Computed values

Crystal & Space group & Functional & Remark & Result \\
\hline
trigonal Al$_2$AsSb & P3m1 & r2SCAN & - & unit-cell volume 104.3 Å³; number of formula units Z 1 \\
orthorhombic Fe$_3$SSe$_5$ & Pmn2$_1$ & r2SCAN & - & volume of the unit cell 287.3 Å³; number of atoms in the cell 18 \\
cubic sodium copper oxide NaCu$_3$O$_4$ & Pm-3n & r2SCAN & - & volume of the conventional unit cell (Z = 2) 157.9 Å³; volume per atom 9.870 Å³ \\
Li3GdS3 & P-31m & r2SCAN & - & unit cell volume 272.6 Å³; number of formula units Z 2 \\
monoclinic radium europium bromide RaEuBr$_4$ & C2/c & r²SCAN+rVV10 & - & unit cell volume 848.2 Å³; number of formula units Z 4 \\
tetragonal calcium cobalt osmium silicide Ca$_2$CoOsSi$_2$ & P-4m2 & r2SCAN & - & volume of the unit cell 115.0 Å³; number of formula units Z 1; volume per atom 19.17 Å³ \\
monoclinic F$_2$O$_6$P$_2$Pu & C2/m & r²SCAN+rVV10 & - & unit cell volume 307.3 Å³; number of formula units Z 2 \\
tetragonal titanium mercury nitride Ti$_2$HgN$_2$ & P4mm & PBE & - & cell volume (5 atoms) 86.21 Å³ \\
monoclinic BHKO$_5$P & Cc & r2SCAN & - & cell volume 424.4 Å³; number of atoms in the cell 36 \\
cubic CrMn$_2$Cu intermetallic & Fm-3m & PET-OMat-S (machine-learned potential) & - & conventional cell volume 196.4 Å³; number of atoms in the cell 16 \\
hexagonal STeW & P-6m2 & PBE+D3(BJ) & - & unit cell volume 123.2 Å³; number of atoms in the cell 6 \\
trigonal uranium tin chloride USnCl$_6$ & P-31c & r²SCAN+U & - & cell volume 492.2 Å³; number of formula units Z 2 \\
tetragonal barium rhodium hydride Ba$_3$RhH$_5$ & I4/mcm & r2SCAN & - & unit cell volume 659.9 Å³; number of formula units Z 4; volume per atom 18.33 Å³ \\
tetragonal Ti$_3$Cu$_2$ intermetallic & P4/nmm & r2SCAN & - & unit-cell volume 147.9 Å³; number of atoms in the cell 10 \\
CsCl-type CoSi & Pm-3m & LDA & - & volume of the conventional unit cell 20.41 Å³; number of atoms in the cell 2 \\
PbSn3Se8 & Cmmm & PBE & - & volume of the unit cell (24 atoms) 729.0 Å³ \\
trigonal S$_3$SeZr$_2$ & P-3m1 & GFN1-xTB (tight binding) & doubtful: it relaxed to a cell whose proportions differ from the given one's by over 8% & unit cell volume 261.4 Å³; number of formula units Z 2 \\
tetragonal hafnium niobium silicide Hf$_2$NbSi & P4/mmm & r2SCAN & - & volume of the conventional unit cell 73.83 Å³; number of atoms in the cell 4 \\
orthorhombic Ru$_3$Cu intermetallic & Pmm2 & r2SCAN & - & conventional cell volume 52.79 Å³; number of atoms in the cell 4 \\
tetragonal barium magnesium germanide BaMg$_2$Ge & P4/nmm & r2SCAN & - & volume of the conventional unit cell 228.9 Å³; number of formula units Z 2 \\
tetragonal CrGa$_3$ intermetallic & I4/mmm & HISS & not the ground state; doubtful & volume of the unit cell (Z = 4) 262.6 Å³; volume per atom 16.41 Å³ \\
monoclinic calcium lanthanum indium sulfide Ca$_2$LaInS$_4$ & P2/m & PBEsol & - & unit cell volume (8 atoms) 196.5 Å³ \\
ZnIn2ZrN4 & I-4 & PBEsol & - & unit-cell volume 231.0 Å³; number of atoms in the cell 16 \\
SnGeSi2O8 & Cmm2 & HSE06 & - & unit cell volume (24 atoms) 219.1 Å³ \\
monoclinic K$_2$PbS$_3$SeTh & Pm & r2SCAN & - & cell volume V 236.0 Å³; number of formula units Z 1 \\
tetragonal AlNaO$_4$Si & I-4 & r2SCAN & - & cell volume V 185.4 Å³; number of formula units Z 2 \\
tetragonal C$_2$SiTi & P-4m2 & PBEsol & - & unit cell volume (4 atoms) 46.53 Å³ \\
tetragonal beryllium cadmium zinc telluride Be$_2$CdZnTe$_4$ & I-4 & PBEsol & - & unit cell volume (16 atoms) 416.7 Å³ \\
trigonal BaO$_8$S$_2$Zn & P-3 & PBEsol & - & volume of the unit cell 158.5 Å³; number of atoms in the cell 12 \\
orthorhombic FLiOSr & Pnma & r2SCAN & - & unit cell volume 208.2 Å³; number of formula units Z 4 \\
cubic Pt$_2$MnGa intermetallic & Fm-3m & PBE & - & volume of the unit cell 242.9 Å³; number of atoms in the cell 16; volume per atom 15.18 Å³ \\
monoclinic scandium niobium iron germanide ScNbFeGe$_2$ & C2/m & r²SCAN+rVV10 & - & unit-cell volume (20 atoms) 318.9 Å³ \\